Computed values

| compound | symmetry | system | method | remark | result |
|---|---|---|---|---|---|
| W2Au3P5 | P21/m | - | r2SCAN+rVV10 | - | formation energy per atom -0.1 eV per atom |
| monoclinic C<sub>9</sub>H<sub>9</sub>Br<sub>2</sub>CuN<sub>2</sub> | C2/m | - | r2SCAN with spin–orbit coupling | The undoped crystal's own electrons and holes change the coefficient by 10 μV/K or more up to 10¹⁹ per cm³ at 300 K, up to 10²¹ at 600 K and up to 10²¹ at 900 K, and the second set's often at heavier doping and lower temperature too. Those values, of which some even have their sign reversed, hang on the gap, and on giving electrons and holes the same relaxation time. r2SCAN usually makes a gap too narrow. HSE06 gives these bands a gap of 1.19 eV; The holes are so heavy that they may hop rather than move in bands, which the calculation assumes | ratio of electrical conductivity to relaxation time at 300 K without doping 0.015 ×10¹⁸ per Ω m s; ratio of electrical conductivity to relaxation time at 600 K without doping 0.44 ×10¹⁸ per Ω m s; ratio of electrical conductivity to relaxation time at 900 K without doping 1.3 ×10¹⁸ per Ω m s |
| orthorhombic CoLi<sub>4</sub>N<sub>2</sub> | Immm | - | DFT-HSE06 | - | formation energy per atom -0.4 eV per atom |
| tetragonal SnIrBaGe | P4/nmm | - | DFT-r2SCAN | - | D(E<sub>F</sub>) 0.37 per eV per atom |
| tetragonal TiZrMg | P4/nmm | - | DFT-r2SCAN | - | crystallographic density D<sub>x</sub> 4.33 g/cm3 |
| trigonal GaSnAgF<sub>6</sub> | P312 | (11-20) in-plane biaxial strain of -3% | DFT-r2SCAN | - | out-of-plane strain ε<sub>⊥</sub> for the (11-20) orientation 5.731 % |
| InB3O6 | C2 | holes | HSE06 with spin–orbit coupling | - | Seebeck coefficient (1e+18 cm⁻³ doping, 600 K) 731 μV/K; Seebeck coefficient (1e+19 cm⁻³ doping, 600 K) 533 μV/K; Seebeck coefficient (1e+20 cm⁻³ doping, 600 K) 337 μV/K; Seebeck coefficient (1e+21 cm⁻³ doping, 600 K) 156 μV/K |
| tetragonal SnLa<sub>2</sub>Sb<sub>4</sub> | P-4m2 | - | r2SCAN+rVV10 | - | maximum ρλ over the transport axes 74.6 ×10⁻¹⁶ Ω m² |
| monoclinic PuRhSr<sub>2</sub>O<sub>6</sub> | P2<sub>1</sub>/c | - | DFT-r2SCAN | - | distance to the convex hull 0.0 meV/atom; atomisation energy per atom 5.58 eV per atom; crystallographic density D<sub>x</sub> 7.55 g/cm3; formation energy with SOC -2.685 eV per atom |
| SrCeZn4 | Imm2 | - | DFT-r2SCAN | - | shortest Zn–Zn bond length 2.64 angstrom; nearest-neighbour Ce–Zn distance 3.11 angstrom; nearest-neighbour Sr–Zn distance 3.17 angstrom |
| monoclinic WCa<sub>2</sub>O<sub>5</sub> | P2<sub>1</sub>/c | - | r2SCAN shifted to the HSE06 gap | - | 589 nm refractive index along an indicatrix axis inclined at 6° to a 2.04; refractive index at 589 nm nearly normal to the ab plane 2.17; refractive index at 589 nm for light polarized along b 2.20 |
| Ca2MgRhO6 | C2/m | - | DFT-r2SCAN | - | bulk modulus B 143 GPa |